DFT results

When Ba2IrZn2 (C2/m, #12) is calculated with r²SCAN, the energy above the convex hull is 61 meV per atom, the cohesive energy per atom is 3.10 eV/atom, the total density of states (TDOS) at E_F is 0.52 per eV per atom, the unenhanced Sommerfeld coefficient γ is 6.15 mJ/(mol K²), the density is 6.70 g/cc and the formation energy with SOC is -0.260 eV/atom.

When MgPd8Sn2 (Immm) is calculated with r²SCAN, the energy above the convex hull is 38 meV per atom, the cohesive energy per atom is 4.22 eV/atom, the total density of states (TDOS) at E_F is 0.32 per eV per atom, the unenhanced Sommerfeld coefficient γ is 8.4 mJ/(mol K²), the density is 10.19 g/cc and the formation energy with SOC is -0.483 eV/atom.

We ran r²SCAN on ScAuGe (P-6m2) and found that its energy above the convex hull is 17 meV per atom, its cohesive energy per atom is 4.55 eV/atom, its total density of states (TDOS) at E_F is 0.13 per eV per atom, its unenhanced Sommerfeld coefficient γ is 0.93 mJ/(mol K²), its density is 9.36 g/cc and its formation energy with SOC is -0.795 eV/atom.

When Y3FeAg (P21/m, #11) is calculated with r²SCAN, the energy above the convex hull is 61 meV per atom, the cohesive energy per atom is 4.06 eV/atom, the total density of states (TDOS) at E_F is 0.65 per eV per atom, the unenhanced Sommerfeld coefficient γ is 7.70 mJ/(mol K²) and the density is 5.64 g/cc.

We ran r²SCAN on Sr2AgGeSi2 (Fmmm, #69) and found that its energy above the convex hull is 1 meV per atom, its cohesive energy per atom is 3.83 eV/atom, its total density of states (TDOS) at E_F is 0.12 per eV per atom, its unenhanced Sommerfeld coefficient γ is 1.74 mJ/(mol K²) and its density is 4.68 g/cc.

We ran r²SCAN on Sc3Ag8 (C2/m, #12) and found that its energy above the convex hull is 48 meV per atom, its cohesive energy per atom is 3.38 eV/atom, its total density of states (TDOS) at E_F is 0.47 per eV per atom, its unenhanced Sommerfeld coefficient γ is 12.1 mJ/(mol K²) and its density is 8.29 g/cc.

We ran r²SCAN on Y8P4S3 (C2/m) and found that its energy above the convex hull is 18 meV per atom, its cohesive energy per atom is 5.65 eV/atom, its total density of states (TDOS) at E_F is 0.43 per eV per atom, its unenhanced Sommerfeld coefficient γ is 15.2 mJ/(mol K²) and its density is 4.43 g/cc.

When TaVFe2 (P4/mmm) is calculated with r²SCAN, the energy above the convex hull is 108 meV per atom, the cohesive energy per atom is 5.52 eV/atom, the total density of states (TDOS) at E_F is 0.81 per eV per atom, the unenhanced Sommerfeld coefficient γ is 7.64 mJ/(mol K²), the density is 10.56 g/cc and the formation energy with SOC is -0.034 eV/atom.

We ran r2SCAN+rVV10 on CdBiSb (P1, #1) and found that its energy above the convex hull is 110 meV per atom, its cohesive energy per atom is 2.17 eV/atom, its total density of states (TDOS) at E_F is 0.41 per eV per atom, its unenhanced Sommerfeld coefficient γ is 2.94 mJ/(mol K²), its density is 8.82 g/cc and its formation energy with SOC is 0.059 eV/atom.

When Ba4P (Fdd2, #43) is calculated with r2SCAN+rVV10, the energy above the convex hull is 43 meV per atom, the cohesive energy per atom is 3.08 eV/atom, the total density of states (TDOS) at E_F is 0.25 per eV per atom, the unenhanced Sommerfeld coefficient γ is 2.90 mJ/(mol K²) and the density is 3.59 g/cc.

When LiNiNp2S5 (Cmc21, #36) is calculated with r²SCAN, the energy above the convex hull is 59 meV per atom, the cohesive energy per atom is 4.86 eV/atom, the total density of states (TDOS) at E_F is 0.44 per eV per atom, the unenhanced Sommerfeld coefficient γ is 9.27 mJ/(mol K²), the density is 6.70 g/cc and the formation energy with SOC is -1.527 eV/atom.

We ran r²SCAN on Mg2AgGaAl (P21/m, #11) and found that its energy above the convex hull is 45 meV per atom, its cohesive energy per atom is 2.66 eV/atom, its total density of states (TDOS) at E_F is 0.25 per eV per atom, its unenhanced Sommerfeld coefficient γ is 2.90 mJ/(mol K²) and its density is 4.44 g/cc.

We ran r²SCAN on Ti4ZnC2Bi (P-6m2, #187) and found that its energy above the convex hull is 94 meV per atom, its cohesive energy per atom is 5.30 eV/atom, its total density of states (TDOS) at E_F is 0.54 per eV per atom, its unenhanced Sommerfeld coefficient γ is 10.08 mJ/(mol K²), its density is 6.87 g/cc and its formation energy with SOC is -0.573 eV/atom.

When BaLaPd8B2 (P6/mmm, #191) is calculated with r²SCAN, the energy above the convex hull is 4 meV per atom, the cohesive energy per atom is 4.86 eV/atom, the total density of states (TDOS) at E_F is 0.29 per eV per atom, the unenhanced Sommerfeld coefficient γ is 8.3 mJ/(mol K²) and the density is 9.38 g/cc.

When SrRhGa4 (Pmma) is calculated with r²SCAN, the energy above the convex hull is 41 meV per atom, the cohesive energy per atom is 3.66 eV/atom, the total density of states (TDOS) at E_F is 0.26 per eV per atom, the unenhanced Sommerfeld coefficient γ is 3.66 mJ/(mol K²) and the density is 6.71 g/cc.

We ran r²SCAN on LaCoAg (C2/m, #12) and found that its energy above the convex hull is 134 meV per atom, its cohesive energy per atom is 3.89 eV/atom, its total density of states (TDOS) at E_F is 0.55 per eV per atom, its unenhanced Sommerfeld coefficient γ is 3.93 mJ/(mol K²) and its density is 7.78 g/cc.

We ran r²SCAN on CaAg5In2 (Immm) and found that its energy above the convex hull is 96 meV per atom, its cohesive energy per atom is 2.78 eV/atom, its total density of states (TDOS) at E_F is 0.40 per eV per atom, its unenhanced Sommerfeld coefficient γ is 7.52 mJ/(mol K²) and its density is 7.73 g/cc.

When La8AgGa2 (C2/m, #12) is calculated with r²SCAN, the energy above the convex hull is 28 meV per atom, the cohesive energy per atom is 3.93 eV/atom, the total density of states (TDOS) at E_F is 0.88 per eV per atom, the unenhanced Sommerfeld coefficient γ is 22.9 mJ/(mol K²) and the density is 6.53 g/cc.

When MgIr2Ga2 (P4/mbm, #127) is calculated with r²SCAN, the energy above the convex hull is 16 meV per atom, the cohesive energy per atom is 4.85 eV/atom, the total density of states (TDOS) at E_F is 0.24 per eV per atom, the unenhanced Sommerfeld coefficient γ is 2.80 mJ/(mol K²), the density is 12.08 g/cc and the formation energy with SOC is -0.492 eV/atom.

When Sc6Mg23 (Fm-3m, #225) is calculated with r²SCAN, the energy above the convex hull is 69 meV per atom, the cohesive energy per atom is 2.15 eV/atom, the total density of states (TDOS) at E_F is 0.72 per eV per atom, the unenhanced Sommerfeld coefficient γ is 49.0 mJ/(mol K²) and the density is 2.04 g/cc.

We ran r²SCAN on MnNi4Ga (C2/m, #12) and found that its energy above the convex hull is 79 meV per atom, its cohesive energy per atom is 4.33 eV/atom, its total density of states (TDOS) at E_F is 0.67 per eV per atom, its unenhanced Sommerfeld coefficient γ is 9.48 mJ/(mol K²) and its density is 8.76 g/cc.

We ran r²SCAN on LaMgCu2Si2 (P-3m1) and found that its energy above the convex hull is 43 meV per atom, its cohesive energy per atom is 4.28 eV/atom, its total density of states (TDOS) at E_F is 0.37 per eV per atom, its unenhanced Sommerfeld coefficient γ is 5.16 mJ/(mol K²) and its density is 5.40 g/cc.

We ran r²SCAN on Ta3PtN (Cmcm, #63) and found that its energy above the convex hull is 57 meV per atom, its cohesive energy per atom is 7.71 eV/atom, its total density of states (TDOS) at E_F is 0.55 per eV per atom, its unenhanced Sommerfeld coefficient γ is 6.45 mJ/(mol K²), its density is 16.98 g/cc and its formation energy with SOC is -0.848 eV/atom.

We ran r²SCAN on Yb3Ni7B2 (P63/mmc) and found that its energy above the convex hull is 0.0 meV per atom, its cohesive energy per atom is 4.69 eV/atom, its total density of states (TDOS) at E_F is 1.20 per eV per atom, its unenhanced Sommerfeld coefficient γ is 34.0 mJ/(mol K²), its density is 10.25 g/cc and its formation energy with SOC is -0.464 eV/atom.

When Y2HfIr2In3 (Amm2) is calculated with r²SCAN, the energy above the convex hull is 98 meV per atom, the cohesive energy per atom is 5.22 eV/atom, the total density of states (TDOS) at E_F is 0.47 per eV per atom, the unenhanced Sommerfeld coefficient γ is 8.80 mJ/(mol K²), the density is 10.31 g/cc and the formation energy with SOC is -0.710 eV/atom.

When Sc2MgAg2 (P4/mbm, #127) is calculated with r²SCAN, the energy above the convex hull is 8 meV per atom, the cohesive energy per atom is 3.31 eV/atom, the total density of states (TDOS) at E_F is 1.02 per eV per atom, the unenhanced Sommerfeld coefficient γ is 12.00 mJ/(mol K²) and the density is 5.24 g/cc.

When V5Ge (Cmmm, #65) is calculated with r²SCAN, the energy above the convex hull is 91 meV per atom, the cohesive energy per atom is 4.71 eV/atom, the total density of states (TDOS) at E_F is 0.87 per eV per atom, the unenhanced Sommerfeld coefficient γ is 12.24 mJ/(mol K²) and the density is 6.77 g/cc.

We ran r²SCAN on ZrNiRhSi2 (I-4m2, #119) and found that its energy above the convex hull is 29 meV per atom, its cohesive energy per atom is 5.94 eV/atom, its total density of states (TDOS) at E_F is 0.48 per eV per atom, its unenhanced Sommerfeld coefficient γ is 5.70 mJ/(mol K²) and its density is 7.13 g/cc.

We ran r2SCAN+rVV10 on Tl2CuSnCl6 (Fm-3m) and found that its energy above the convex hull is 65 meV per atom, its cohesive energy per atom is 3.13 eV/atom, its total density of states (TDOS) at E_F is 0.12 per eV per atom, its unenhanced Sommerfeld coefficient γ is 2.8 mJ/(mol K²), its density is 5.22 g/cc and its formation energy with SOC is -1.071 eV/atom.

We ran r²SCAN on Zr5VAu2 (P-4m2, #115) and found that its energy above the convex hull is 31 meV per atom, its cohesive energy per atom is 5.32 eV/atom, its total density of states (TDOS) at E_F is 0.57 per eV per atom, its unenhanced Sommerfeld coefficient γ is 10.72 mJ/(mol K²), its density is 9.35 g/cc and its formation energy with SOC is -0.356 eV/atom.

When RhPt6Zn (P4/mmm, #123) is calculated with r²SCAN, the energy above the convex hull is 14 meV per atom, the cohesive energy per atom is 5.32 eV/atom, the total density of states (TDOS) at E_F is 0.99 per eV per atom, the unenhanced Sommerfeld coefficient γ is 18.64 mJ/(mol K²), the density is 18.64 g/cc and the formation energy with SOC is -0.181 eV/atom.

When Zr4GaSi (I422, #97) is calculated with r²SCAN, the energy above the convex hull is 2 meV per atom, the cohesive energy per atom is 5.72 eV/atom, the total density of states (TDOS) at E_F is 0.73 per eV per atom, the unenhanced Sommerfeld coefficient γ is 10.26 mJ/(mol K²) and the density is 6.44 g/cc.